First-principles data

formula & space group & method & remark & result \\
\hline
CaCu2Zn2 & I4/mmm & PBEsol & - & conventional cell volume (Z = 4) 339.9 Å³; volume per atom 17.00 Å³ \\
NbTa₂Li₃O₉ & Cmmm, #65 & PBEsol & - & unit-cell volume 363.9 Å³; number of formula units Z 2; volume per atom 12.13 Å³ \\
MgGeO₃ & Cm, #8 & PBEsol & - & cell volume 217.6 Å³; number of atoms in the cell 20 \\
GeSe₂ & Fdd2, #43 & PBE & - & volume of the conventional unit cell 710.1 Å³; number of atoms in the cell 24; volume per atom 29.59 Å³ \\
MgPdF₆ & R3̄, #148 & PBEsol & - & volume of the conventional unit cell (hexagonal axes, 24 atoms) 289.8 Å³ \\
AlCeSrO₄ & I4mm, #107 & PET-OMat-S (machine-learned potential) & - & volume of the unit cell (14 atoms) 177.8 Å³ \\
AlGaTi₄N₂ & P6̄m2, #187 & r²SCAN & - & conventional cell volume 103.8 Å³; number of formula units Z 1 \\
L12 AuAg₃ & - & PBEsol & - & cell volume V 66.83 Å³; number of formula units Z 1 \\
GaZn₃ & Immm, #71 & MACE-MPA-0 (machine-learned potential) & - & conventional cell volume (8 atoms) 130.6 Å³; volume per atom 16.33 Å³ \\
AuSr₂As & R3m, #160 & r²SCAN & - & volume of the unit cell (hexagonal axes) 398.4 Å³; number of atoms in the cell 12 \\
MoB₃ & R3̄m, #166 & r²SCAN & - & unit-cell volume (hexagonal axes, Z = 6) 220.1 Å³ \\
Ag2Cu5 & I4/mmm & MACE-MPA-0 (machine-learned potential) & - & volume of the conventional unit cell (14 atoms) 193.0 Å³; volume per atom 13.79 Å³ \\
Al₅NP₂As₂ & R3m, #160 & PBEsol & - & volume of the unit cell (hexagonal axes) 577.4 Å³; number of formula units Z 3; volume per atom 19.25 Å³ \\
SnFe₇Nb₄ & P3̄m1, #164 & PBEsol & - & unit cell volume 160.4 Å³; number of atoms in the cell 12; volume per atom 13.37 Å³ \\
AuScHg & P6̄2m, #189 & HSE06 & - & unit cell volume 180.3 Å³; number of formula units Z 3 \\
Pd2ZrIn & Fm-3m & r²SCAN & - & unit cell volume 285.0 Å³; number of formula units Z 4 \\
BiSbSeTe₂ & Pm, #6 & PBE+D3(BJ) & - & unit-cell volume 306.5 Å³; number of atoms in the cell 10; volume per atom 30.65 Å³ \\
ZrPbO₃ & R3̄, #148 & PBEsol & - & unit cell volume (hexagonal axes) 490.0 Å³; number of atoms in the cell 30 \\
Mo₃TlTe₃ & P6₃/m, #176 & r2SCAN+rVV10 & - & unit-cell volume 361.3 Å³; number of atoms in the cell 14 \\
Ba3AlN3 & P63/m & PET-OMat-S+D3(BJ) (machine-learned potential) & - & conventional cell volume (Z = 2) 318.8 Å³ \\
B₆P₂AsSb₃ & P3m1, #156 & SevenNet-l3i5 (machine-learned potential) & - & unit cell volume 182.6 Å³; number of formula units Z 1; volume per atom 15.22 Å³ \\
HfCu₆O₈ & Fm3̄m, #225 & r2SCAN+U & - & volume of the unit cell (Z = 4) 774.0 Å³ \\
AlCr₄Mo & F4̄3m, #216 & optPBE-vdW & - & cell volume V 310.2 Å³; number of formula units Z 4; volume per atom 12.92 Å³ \\
Se & P3₁21, #152 & revPBE+D3 & - & unit cell volume (3 atoms) 77.86 Å³ \\
HfSiO₄ & C2, #5 & LDA & - & cell volume 532.8 Å³; number of formula units Z 4 \\
Mo₂ScB₄ & Immm, #71 & r²SCAN & - & volume of the conventional unit cell 139.9 Å³; number of atoms in the cell 14; volume per atom 9.990 Å³ \\
EuIr2Ge2 & Fmmm & PBEsol & - & volume of the conventional unit cell (20 atoms) 357.4 Å³ \\
ReCl₃ & R3̄m, #166 & PBEsol & it relaxed far from the starting structure & unit cell volume (hexagonal axes, Z = 18) 2068 Å³ \\
La2Rh4NiPdB2 & I4/mmm & vdW-DF3-opt2 & - & conventional cell volume (Z = 2) 305.4 Å³; volume per atom 15.27 Å³ \\
Ti₃ZrO₈ & Cmmm, #65 & GFN1-xTB (tight binding) & - & cell volume V 234.4 Å³; number of atoms in the cell 24 \\
TiO & P6̄2m, #189 & r2SCAN-L & - & unit-cell volume 62.06 Å³; number of atoms in the cell 6; volume per atom 10.34 Å³ \\
Pd3B & P6322 & r²SCAN & - & cell volume V (Z = 2) 106.2 Å³; volume per atom 13.27 Å³ \\